DFT results

r2SCAN gives Ba6PtAg2 [P21/c] a modulus of rigidity of 5.8 GPa, a Young's modulus (Y) of 15.4 GPa, a ν of 0.32, a ρ_calc of 4.97 g/cc, a bulk modulus (K) of 13.9 GPa and a universal anisotropy index A^U of 1.1.
r2SCAN gives the (331) IrRhP surface [Fm-3m, No. 225] an electron work function of 4.9 eV.
r2SCAN gives CoPS (cobalt phosphosulfide) [P213, No. 198] an electron effective mass m_n* (density of states) of 9.4 m_e, an effective conduction band density of states (300 K) of 7.3e+20 cm^-3, an E_CB2 − E_CB1 of 0.00 eV, a hole effective mass m_h* of 0.55 m_e, an effective hole mass for density of states calculations of 2.9 m_e and an effective density of states in the valence band at 300 K of 1.2e+20 cm^-3.
r2SCAN predicts that InPt6Mn [P4/mmm, No. 123] has a density of states at the Fermi level of 0.79 per eV per atom.
r²SCAN+rVV10 predicts that Ac5RbSe8 [I-4, No. 82] has a calculated bandgap of 2.4 eV.
r²SCAN+rVV10 gives the Cu(100)/MgSe(100) interface a closest atomic contact across the interface of 2.48 Å and an interface dipole barrier of 1.10 eV.
rVV10 gives a sheet of GeP [R-3m] (3 layers) a cleavage energy of 0.4 J/m^2.
r2SCAN predicts that Zn2Pd2Mg [P4/mbm, No. 127] has a zz component of the Mg electric-field-gradient tensor in its principal axis system of 1.17 ×10²¹ V/m², an electric field gradient asymmetry η at the magnesium nucleus of 0.00, a Mg quadrupolar coupling constant C_Q (absolute value) of 5.65 MHz, a highest ν_NQR(Mg) of 1.70 MHz, a zz component of the Pd electric-field-gradient tensor in its principal axis system of -7.36 ×10²¹ V/m² and an electric field gradient asymmetry η at the palladium nucleus of 0.19.
r2SCAN gives ZnSr2SiS5 [P21/c, No. 14] an atomic volume of 24 Å^3/atom.
r²SCAN+U gives MnLiGeO4 [Imma, No. 74] an electron band mass of 2.30 m_e.
r2SCAN gives Ni6CoFe2Y3 [R-3m, No. 166] a zz component of the Ni electric-field-gradient tensor in its principal axis system of 2.29 ×10²¹ V/m², an electric field gradient asymmetry η at the nickel nucleus of 0.99, a Ni quadrupolar coupling constant C_Q (absolute value) of 8.97 MHz and a highest ν_NQR(Ni) of 5.17 MHz.
r2SCAN gives BaAs3 [C2/m, No. 12] (biaxially strained by -0.8% in the (001) plane) a lowest Γ-point phonon frequency excluding acoustic modes (imaginary reported as negative) of 40.47 cm-1.
r2SCAN gives thortveitite-type Sc2Ge2O7 [C2/m] a lowest Γ-point phonon frequency excluding acoustic modes (imaginary reported as negative) of 31.77 cm-1.
r2SCAN predicts that CuZnPtO4 [Imma] (at 600 K) has an a-axis phonon thermal conductivity κ_ph of 11 W/mK, a lattice thermal conductivity κ_l in the b direction of 18 W/mK and a lattice thermal conductivity κ_l in the c direction of 9.8 W/mK.
r2SCAN predicts that Ga2S2Te [I41md] (+3% uniaxial strain along [100]) (remark: without LO-TO splitting) has a highest phonon wavenumber at q = 0 (without LO–TO splitting) of 380 cm-1.
HSE06 predicts that interstitial F in ZnInGaO4 [R3m] (remark: further charges may be stable) has a charge-state transition level (1-/1+) referenced to the VBM of 0.86 eV and a charge-state transition level (1-/1+) under the CBM of 2.17 eV.
HSE06 gives As2O3 (arsenic trioxide) [P31c, No. 159] a lowest Γ-point phonon frequency excluding acoustic modes (imaginary reported as negative) of 40.97 cm-1.
r²SCAN+rVV10 with HSE06 band edges predicts that SiH/MgAl2S4 bilayer has an electron barrier from the bottom layer into the top layer of 0.268 eV.
r²SCAN+U+rVV10 gives TlMgFeCl5 [C2/c] a maximum sphere-projected spin moment of 3.51 Bohr magnetons.
r²SCAN+rVV10 with HSE06 band edges predicts that the InSb(110)/CeO2(110) interface has a hole barrier from the film into the substrate of 2.01 eV and an electron barrier from the substrate into the film of -1.38 eV.
HSE06 gives Sr3SF3 [R-3, No. 148] a calculated direct band gap of 1.81 eV and a calculated energy gap including spin-orbit interaction of 1.54 eV.
HSE06 predicts that VCu2K2Te4 [C222, No. 21] has a calculated band gap in one spin channel of 1.86 eV.
r2SCAN predicts that AlZn2PN4 [I-4, No. 82] has a ρ_calc of 4.90 g/cc, a signed distance to the hull of all other phases (positive above) of -34 meV atom⁻¹ and an E_coh of 4.49 eV per atom.
r2SCAN gives NbCo2Si [P63/mmc, No. 194] a net magnetic moment μ of 0.0 μB per atom.